[r2SCAN+rVV10] trigonal CaRe₂O₈ (space group P3̄m1, No. 164): total magnetic moment = 0.00 μB/formula unit
[r2SCAN] tetragonal KGdSe₄ (space group P4/nbm, No. 125): total magnetic moment = 0.00 μB/formula unit
[r2SCAN] hexagonal YAgPb (space group P6̄2m, No. 189): total magnetic moment = 0.00 μB/formula unit
[r2SCAN+rVV10] rhombohedral ZrSn₂O₆ (space group R3̄m, No. 166): total magnetic moment = 0.00 μB/formula unit
[r2SCAN+rVV10] triclinic MnCrO₃ (space group P1̄, No. 2): total magnetic moment = 0.00 μB/formula unit
[r2SCAN+D4] Ca2Fe2O5 (space group Pnma) (remark: in its own antiferromagnetic order): total magnetic moment = 0.00 μB/formula unit
[r2SCAN] monoclinic CdP₄ (space group P2₁/c, No. 14): total magnetic moment = 0.00 μB/formula unit
[r2SCAN+U] monoclinic Ra₂NdFeO₅ (space group P2₁/c, No. 14) (remark: 4f moments left out): total magnetic moment = 0.00 μB/formula unit
[r2SCAN] Ba4Mg2O3N2 (space group P-3m1): total magnetic moment = 0.00 μB/formula unit
[r2SCAN] monoclinic Sr₁₆PoTe₁₅O₆₄ (space group P2, No. 3): total magnetic moment = 0.00 μB/formula unit
[r2SCAN] trigonal Cs₂Li₅P₂ (space group P3̄m1, No. 164): total magnetic moment = 0.00 μB/formula unit
[PBE] monoclinic Be₄Ti₃O₈ (space group C2/m, No. 12): total magnetic moment = 0.00 μB/formula unit
[r2SCAN] BaNbCoAs2 (space group I-4m2): total magnetic moment = 0.00 μB/formula unit
[r2SCAN] orthorhombic Mn₄GeP (space group Pnma, No. 62): total magnetic moment = 1.6 μB/formula unit
[WC] Mn2Rh3Ge (space group P-3m1): total magnetic moment = 8.93 μB/formula unit
[PBE+U] triclinic Tl₄MnO₄ (space group P1̄, No. 2): total magnetic moment = 0.00 μB/formula unit
[AM05] cubic Ni₇Ru (space group Fm3̄m, No. 225) (remark: doubtful): total magnetic moment = 3.74 μB/formula unit
[r2SCAN] trigonal EuNb₂VN₄ (space group P3̄m1, No. 164): total magnetic moment = 8.06 μB/formula unit
[revTPSS] orthorhombic Fe₂IrBe (space group Imma, No. 74): total magnetic moment = 4.87 μB/formula unit
[HSE06] cubic K₂NaTlF₆ (space group Fm3̄m, No. 225): total magnetic moment = 0.00 μB/formula unit
[HSE06] monoclinic RbReO₃Cl (space group P2₁/m, No. 11) (remark: another spin order may be lower): total magnetic moment = 1.00 μB/formula unit
[HSE06] La2Co2GeSi (space group P4mm) (remark: doubtful: it relaxed to a cell whose proportions differ from the given one's by over 8%; other calculations of this phase find no net moment): total magnetic moment = 3.69 μB/formula unit
[r2SCAN] tetragonal Hf₃Au₄Sn₄ (space group I4̄2m, No. 121): total magnetic moment = 0.00 μB/formula unit
[HSEsol] KAg7Ga8Te8S8 (space group P1): total magnetic moment = 0.00 μB/formula unit